Simulation summary

According to DFT (PBEsol), TaNbV16N18 (P-6m2) has a volume of the unit cell of 620.6 Å³, a number of formula units Z of 2 and a volume per atom of 8.620 Å³.